Computed values

compound; space group; case; method; remark; calculated bandgap energy [eV]; measured
La₃Ir₀.₈₇₅Nb₀.₁₂₅O₇; Cmcm, orthorhombic; random mixed crystal; HSE06; -; 1.7; -
CuHg₂InSe₄; Cm, monoclinic; -; LDA; -; 0.0; -
MgN₃O₆Rb; R3, rhombohedral; at the lattice parameters of CsMgN₃O₆; HSE06; -; 4.7; -
BaCu₂O₆Sr₃; C2, monoclinic; -; LDA; doubtful: a missing or small moment may come from starting with too little spin, or none; 0.0; -
Br₆CaPbTl₂; Fm3̄m, cubic; -; HSE06; -; 3.9; -
Cu₂Ta; Immm, orthorhombic; -; HSE06; -; 0.0; -
RbKSiOSeS; P-1; -; HSE06; -; 4.1; -
Na2MnTi2Te6; C2/m; -; HSE06; -; 0.3; -
O₂PbSr; Pmc2₁, orthorhombic; -; PBEsol; -; 1.3; -
B₂NP; P4̄m2, tetragonal; (100)-oriented surface, film thickness 4.3 Å; HISS; -; 0.0; -
InGaTe2; P3m1; -; HSE06+D3(BJ); -; 0.7; -
Ba₂H₈Zr; Pnma, orthorhombic; -; r2SCAN; -; 3.2; -
Ge₃O₈Si; P3₂21, trigonal; -; HSE06; -; 5.8; -
GaO; Imm2, orthorhombic; -; DD-RSH-CAM with spin-orbit coupling; -; 4.0; -
Br₅Li₃Tl₂; C2/m, monoclinic; (010)-oriented surface, film thickness 4.2 Å; HSE06; -; 4.9; -
F₆Li₂Zr; P3̄1m, trigonal; -; B3LYP; -; 9.2; -
AgCu₄Pd; F4̄3m, cubic; -; PBEsol; -; 0.0; -
AlCa₂Zn₃; Cm, monoclinic; (010)-oriented surface, film thickness 8.9 Å; PBEsol; -; 0.0; -
Al₃Ru₃W₂; Amm2, orthorhombic; -; HSE06; -; 0.0; -
GeSe₂; I4̄2d, tetragonal; -; HSE06; -; 2.6; GeSe2 (amorphous): optical gap 2.1 eV (298 K)
In₃O₆V; R3̄, rhombohedral; -; r2SCAN+U; -; 0.4; -
BaN₈OSi₆; Imm2, orthorhombic; -; HSE06; -; 5.7; -
Pb4H6Cl10Si4; P-1; -; HSEsol; -; 3.1; -
Ir₂NP₃; P2₁, monoclinic; -; HSE06; -; 1.1; -